crystal; space group; method; electron effective mass [m₀]
UCaNa₂S₄; I-4m2; r²SCAN; 5.60